Calculated properties

ullmannite-type BiIrSe, electrons by HSE06 + spin-orbit coupling => Seebeck coefficient at 600 K (doping 1e+18 per cm³) -634 μV/K, Seebeck coefficient at 600 K (doping 1e+19 per cm³) -438 μV/K, Seebeck coefficient at 600 K (doping 1e+20 per cm³) -253 μV/K, Seebeck coefficient at 600 K (doping 1e+21 per cm³) -122 μV/K